Simulation summary

HSE gives W2IrCu (space group Cmmm) a density of states within about 0.2 eV of the Fermi level of 0.435 states/eV per atom.

r²SCAN+rVV10 predicts that the yttrium scandium zirconium phosphide Y<sub>2</sub>Sc<sub>2</sub>ZrP<sub>3</sub> (space group I4mm) has an energy of formation of -1.36 eV/atom.

GGA-PBEsol predicts that the lanthanum scandium oxide La<sub>4</sub>Sc<sub>2</sub>O (space group I4/mmm) (remark: without LO-TO splitting) has a top optical phonon of 362 cm-1.

r²SCAN shifted to the HSE06 gap gives MgSb<sub>2</sub>O<sub>10</sub>P<sub>2</sub> (space group P1) a refractive index at long wavelengths of 1.77, an electronic permittivity of 3.12, a refractive index at 589 nm of 1.80, a birefringence at long wavelengths of 0.092, a birefringence at 589 nm of 0.117 and a Abbe number of 27.

r²SCAN predicts that intermetallic NaHg<sub>6</sub>In (space group Cmmm) has a nearest neighbours (Hg–Hg) of 3.22 Å, a nearest neighbours (Hg–In) of 3.22 Å and a nearest neighbours (Na–Hg) of 3.24 Å.

r²SCAN predicts that the strontium palladium silicide SrPd<sub>4</sub>Si (space group Pmma) has an interband ε2 (3 eV) of 11 and an interband ε2 (5 eV) of 4.0.

GGA-PBEsol predicts that a (110) film of FeCo5Al4 (about 8 Å thick, with Ga for the outermost Al) has a density of states within about 0.2 eV of the Fermi level of 0.697 states/eV per atom, a spin polarisation near the Fermi level of -16.62 % and a largest spin moment on one atom of 2.853 μB.

r²SCAN predicts that intermetallic MgZrAgIn (space group Pmmm) has an absorption of a small sphere in water (400 to 700 nm) of 17 μm²/μm³ and an absorption of a small sphere in water (700 to 1350 nm) of 7.7 μm²/μm³.

rSCAN gives ZnBi2O6 (space group C2/m) a density of states within about 0.2 eV of the Fermi level of 0.116 states/eV per atom.

r²SCAN predicts that intermetallic YZrIn<sub>2</sub> (space group P4/mmm) has a field gradient Vzz (Y) of -0.18 ×10²¹ V/m², a field gradient's asymmetry (Y) of 0.00, a field gradient Vzz (Zr) of 4.89 ×10²¹ V/m², a field gradient's asymmetry (Zr) of 0.00, a quadrupole coupling size (Zr) of 20.8 MHz and a highest NQR line (Zr) of 6.24 MHz.

r²SCAN shifted to the HSE06 gap predicts that the yttrium zinc nitride YZn<sub>3</sub>N<sub>3</sub> (space group P6<sub>3</sub>/mmc) has a refractive index at 589 nm (across c) of 2.75 and a refractive index at 589 nm (along c) of 2.69.

r²SCAN gives intermetallic La<sub>3</sub>RhZn (space group C2/m) a reflectance (450 nm) of 52 %, a reflectance (550 nm) of 59 %, a reflectance (633 nm) of 60 % and a reflectance (650 nm) of 61 %.

r²SCAN predicts that InGa5N6 (space group P3m1) has a lowest optical phonon at the zone centre (negative if imaginary) of 62.93 cm⁻¹.

r²SCAN gives Sn<sub>2</sub>Ti<sub>4</sub>BN (space group P-3m1) an interband ε2 (3 eV) of 16 and an interband ε2 (5 eV) of 10.

r²SCAN gives intermetallic Pd<sub>2</sub>PtGa<sub>8</sub> (space group C2/m) an energy of formation of -0.36 eV/atom.

r²SCAN with spin–orbit coupling predicts that ZrFe4Au (space group F-43m) has an orbital moments (spins along a, Zr) of -0.026 μB, an orbital moments (spins along a, Fe) of 0.040 μB and an orbital moments (spins along a, Au) of 0.048 μB.

r²SCAN predicts that a neutral Ru vacancy in Ca2RuIrO6 (space group C2/m) (Ru-rich) has a defect formation energy of 2.42 eV.

r²SCAN gives HfNb2Re3 (space group P4/mmm) a states at the Fermi level per eV per atom of its element (Hf 5d) of 0.21, a states at the Fermi level per eV per atom of its element (Nb 4d) of 0.21 and a states at the Fermi level per eV per atom of its element (Re 5d) of 0.86.

r²SCAN predicts that Ti<sub>3</sub>AlC<sub>2</sub> (titanium aluminum carbide 312) (space group P6<sub>3</sub>/mmc) has a plasma energy of 3.3 eV, a root mean square Fermi speed of 0.42 ×10⁶ m/s, a states of both spins at Fermi level of 0.30 per eV per atom, an electron phonon coupling lambda of 0.19, a transport electron phonon coupling of 0.20 and a phonon energy below which half of the transport coupling lies of 34 meV.

r²SCAN+rVV10 gives SnO<sub>2</sub>(100) [P4<sub>2</sub>/mnm] on top of Si<sub>3</sub>Ge(110) [P-4m2] [diamond structure (100)] a work of separation of 2.35 J/m², a shortest distance across of 1.62 Å and an interface dipole of 1.04 eV.

linear response in r²SCAN predicts that ErMgAg (space group P-62m) has an electron-phonon coupling λ of 0.43.

r²SCAN predicts that the strontium magnesium vanadium oxide SrMg<sub>2</sub>V<sub>2</sub>O<sub>8</sub> (space group I4<sub>1</sub>cd) (remark: signs depend on the cell's orientation) has a Pockels coefficient (r33) of 0.66 pm/V, a Pockels coefficient (r13) of -0.18 pm/V and a Pockels coefficient (r51) of 0.17 pm/V.

r²SCAN predicts that (In<sub>2</sub>O<sub>3</sub>)<sub>0.323</sub>(Ga<sub>2</sub>O<sub>3</sub>)<sub>0.215</sub>(SnO<sub>2</sub>)<sub>0.292</sub>(ZnO)<sub>0.169</sub> glass (remark: a learned potential made the glass) has a static dielectric constant of 14.766.

r²SCAN with HSE06 band edges gives Li vacancy in Li3BN2 (space group P21/c) (site 4e at 0.25 0.51 0.12) (remark: further charges may be stable) an emission width at 300 K (electron capture at charge 0) of 0.60 eV.